KLa2BiO6 (space group P-3m1) / r2SCAN / magnetic moment 0.00 μB per formula unit
Ca2MnTaO6 (space group P21/m) / r²SCAN+U / total magnetic moment 0.00 μB/formula unit
Ba3 Nb2 O9 Ti1 (space group P-3m1) / r²SCAN+U / magnetic moment per formula unit 0.00 μB
As1 Mg1 Na5 Si1 (space group P-3m1) / PBE / magnetic moment 0.00 μB per formula unit
Al7 Cr1 F48 Sc8 (space group R-3) / r2SCAN (remark: the magnetic order is undecided) / magnetic moment per formula unit 3.00 μB
Ca1 Pt3 S4 (space group Pm-3n) / r²SCAN+rVV10 / magnetic moment per formula unit 0.00 μB
Pt1 Te5 (space group P21/m) / r2SCAN / net moment 0.00 μB/formula unit
Ag1 As2 In3 Se2 (space group P-4m2) / r2SCAN / net moment 0.00 μB/formula unit
C6 Cs1 (space group R-3m) / r²SCAN+rVV10 / net magnetic moment 0.00 μB/formula unit
La6 O10 (space group P-1) / r2SCAN / M_tot 0.00 μB per formula unit
La1 Ni8 P24 (space group Pm-3) / r2SCAN / magnetic moment 0.00 μB/formula unit
Rb3MnZn2F9 (space group P63/mmc) / PBE+U (remark: another spin order may be lower) / total magnetic moment per formula unit 5.00 μB
As8 Cd4 Ge2 Si1 Sn1 (space group P2) / r²SCAN+rVV10 / M_tot 0.00 μB per formula unit
Cd3 Mn3 S2 Se4 (space group P-3m1) / LDA (remark: not the ground state) / total magnetic moment per formula unit 13.92 μB
Mg1 O4 Sn1 Zr1 (space group C2/m) / r²SCAN+rVV10 / magnetic moment 0.00 μB per formula unit
Au1 C1 Ta2 (space group P63/mmc) / r2SCAN / magnetic moment per formula unit 0.00 μB
Fe4 O8 Pb1 Sb1 (space group P1) / r2SCAN / magnetic moment 0.00 μB/formula unit
C1 Fe7 In1 N1 (space group F-43m) / PBEsol (remark: another spin order may be lower) / total spin moment 10.19 μB/formula unit
S2 Se4 Sn2 V1 (space group P3m1) / rVV10+SOC (remark: another spin order may be lower) / total magnetic moment 1.10 μB/formula unit
Cu2SiSeS2 (space group Imm2) / r2SCAN / total magnetic moment 0.00 μB per formula unit
Ag1 Au1 I2 (space group Cc) / r2SCAN / magnetic moment per formula unit 0.00 μB
Cr1 Ga11 Nb18 (space group C2) / PBEsol / magnetic moment 0.00 μB/formula unit
Ge1 O4 Ti1 (space group Cmmm) / r²SCANh / magnetic moment 0.00 μB/formula unit
CoNi4 (space group I4/m) / TM / net moment 4.34 μB/formula unit
Sb1 Se2 (space group C2/m) / r²SCAN+rVV10 / total spin moment 0.00 μB/formula unit
MnRh2Pt6 (space group C2/m) / HSE06 (remark: not the ground state) / total spin moment 5.8 μB/formula unit
In2BP3O12 (space group P63/m) / r2SCAN / total magnetic moment 0.00 μB per formula unit
Ag2 Mn2 Se6 Ti1 (space group P-31m) / WC (remark: another spin order may be lower) / net magnetic moment 7.89 μB/formula unit
B2 Ba1 O7 Sb2 (space group R32) / r²SCAN+rVV10 / total magnetic moment per formula unit 0.00 μB
Ni12 P7 Zr2 (space group P-6) / PBE / total magnetic moment per formula unit 0.00 μB
O3 Sn2 Sr1 (space group Pnma) / r2SCAN / net magnetic moment 0.00 μB per formula unit
Eu3 In1 (space group P63/mmc) / r²SCAN+rVV10 / total magnetic moment 22.11 μB/formula unit